Task: estimate the HSE06, on r2SCAN+rVV10's cells result for Cs2PtP2 (Cmcm).
Answer: HSE06 bandgap pressure coefficient dE_g/dP -203.2 meV per GPa